Li<sub>2</sub>CePrO<sub>2</sub>Se<sub>2</sub> [#99]
functional: r²SCAN shifted to the HSE06 gap
remark: 4f levels left out
direct optical absorption onset E<sub>onset</sub> at 1 μm⁻¹: 2.90 eV
computed onset–gap separation (E<sub>onset</sub> − E<sub>gap</sub>): 0.13 eV
direct optical absorption onset E<sub>onset</sub> at 10 μm⁻¹: 5.91 eV
589 nm absorption coefficient due to k-conserving transitions: 0.00 per μm
limiting efficiency of a 0.5-micrometre-thick solar cell based on the direct absorption spectrum: 4.6 %